Calculated properties

## ScB₃N₄ [#38]
r²SCAN results
volume of the conventional unit cell: 129.7 Å³
number of formula units Z: 2
volume per atom: 8.105 Å³

## Be₉Cu₄Pd₅ [#123]
r²SCAN results
unit cell volume (18 atoms): 189.5 Å³
volume per atom: 10.53 Å³

## Ga₂CrMn [#225]
GGA-PBE results
unit-cell volume: 215.9 Å³
number of atoms in the cell: 16
volume per atom: 13.49 Å³

## Bi₂CdSn₂ [#139]
PET-OMAD-S (machine-learned potential) results
cell volume V (10 atoms): 292.8 Å³

## LaPd2Al2 [P4/nmm]
GGA-PBEsol results
conventional cell volume (Z = 2): 193.1 Å³

## Sc4In2O9 [P-3c1]
r2SCAN+rVV10 results
unit cell volume: 358.8 Å³
number of atoms in the cell: 30

## ZrTe2 [P63mc]
r2SCAN+D3(BJ) results
unit-cell volume: 189.0 Å³
number of atoms in the cell: 6

## nickel [#229]
LDA results
volume of the conventional unit cell (2 atoms): 20.29 Å³
volume per atom: 10.14 Å³

## SnZrO₄ [#14]
rigid-ion Morse (force field) results
unit cell volume: 136.5 Å³
number of formula units Z: 2

## InAgCu₄ [#65]
r²SCAN results
conventional cell volume (Z = 2): 167.8 Å³
volume per atom: 13.98 Å³

## GaTlZnO₄ [#160]
WC results
unit-cell volume (hexagonal axes): 260.4 Å³
number of formula units Z: 3

## Sn₂NiCu₂Ag₃ [#160]
SevenNet-l3i5 (machine-learned potential) results
unit cell volume (hexagonal axes): 403.8 Å³
number of atoms in the cell: 24